tungsten(IV) telluride [R3m, #160] by HSE06 + spin-orbit coupling -> undoped conductivity over relaxation time (a, 600 K) 0.0012 ×10¹⁸ per Ω m s, undoped conductivity over relaxation time (a, 900 K) 0.049 ×10¹⁸ per Ω m s, undoped conductivity over relaxation time (c, 600 K) 0.00034 ×10¹⁸ per Ω m s, undoped conductivity over relaxation time (c, 900 K) 0.013 ×10¹⁸ per Ω m s
Bi1 Te2 [C2/m, #12] by HSE06 + spin-orbit coupling -> undoped conductivity over relaxation time (third, 300 K) 0.013 ×10¹⁸ per Ω m s, undoped conductivity over relaxation time (third, 600 K) 0.17 ×10¹⁸ per Ω m s, undoped conductivity over relaxation time (third, 900 K) 0.64 ×10¹⁸ per Ω m s
Hf₂TlC MAX phase by HSE06 + spin-orbit coupling -> undoped conductivity over relaxation time (a, 300 K) 500 ×10¹⁸ per Ω m s, undoped conductivity over relaxation time (a, 600 K) 510 ×10¹⁸ per Ω m s, undoped conductivity over relaxation time (a, 900 K) 510 ×10¹⁸ per Ω m s, undoped conductivity over relaxation time (c, 300 K) 76 ×10¹⁸ per Ω m s, undoped conductivity over relaxation time (c, 600 K) 77 ×10¹⁸ per Ω m s, undoped conductivity over relaxation time (c, 900 K) 79 ×10¹⁸ per Ω m s
Ba3SiO [Imma] by r²SCAN + spin-orbit coupling (remark: The undoped crystal's own electrons and holes change the coefficient by 10 μV/K or more up to 10¹⁸ per cm³ at 300 K, up to 10¹⁹ at 600 K and up to 10²⁰ at 900 K, and the second set's often at heavier doping and lower temperature too. Those values hang on the gap, and on giving electrons and holes the same relaxation time. r2SCAN usually makes a gap too narrow. HSE06 gives these bands a gap of 0.34 eV) -> undoped conductivity over relaxation time (c, 300 K) 0.029 ×10¹⁸ per Ω m s, undoped conductivity over relaxation time (c, 600 K) 0.53 ×10¹⁸ per Ω m s, undoped conductivity over relaxation time (c, 900 K) 1.9 ×10¹⁸ per Ω m s
La2 S1 Te2 [Cmc2₁, #36] by HSE06 + spin-orbit coupling -> undoped conductivity over relaxation time (a, 900 K) 0.00034 ×10¹⁸ per Ω m s, undoped conductivity over relaxation time (b, 900 K) 0.00012 ×10¹⁸ per Ω m s, undoped conductivity over relaxation time (c, 900 K) 0.00016 ×10¹⁸ per Ω m s
Ba1 Cu1 Sc1 Se2 Te1 [Cmcm, #63] by r²SCAN + spin-orbit coupling (remark: The undoped crystal's own electrons and holes change the coefficient by 10 μV/K or more up to 10¹⁸ per cm³ at 600 K and up to 10¹⁹ at 900 K, and the second set's often at heavier doping and lower temperature too. Those values hang on the gap, and on giving electrons and holes the same relaxation time. r2SCAN usually makes a gap too narrow. HSE06 gives these bands a gap of 0.93 eV) -> undoped conductivity over relaxation time (c, 300 K) 8.7e-05 ×10¹⁸ per Ω m s, undoped conductivity over relaxation time (c, 600 K) 0.030 ×10¹⁸ per Ω m s, undoped conductivity over relaxation time (c, 900 K) 0.27 ×10¹⁸ per Ω m s
Ag1 Ge1 Sc1 [P-62m, #189] by HSE06 + spin-orbit coupling -> undoped conductivity over relaxation time (300 K) 35 ×10¹⁸ per Ω m s, undoped conductivity over relaxation time (600 K) 39 ×10¹⁸ per Ω m s, undoped conductivity over relaxation time (900 K) 44 ×10¹⁸ per Ω m s
As1 I1 Se1 [P2₁/c, #14] by r²SCAN + spin-orbit coupling -> undoped conductivity over relaxation time (best conducting, 900 K) 0.0012 ×10¹⁸ per Ω m s, undoped conductivity over relaxation time (second, 900 K) 0.00068 ×10¹⁸ per Ω m s, undoped conductivity over relaxation time (third, 900 K) 0.00028 ×10¹⁸ per Ω m s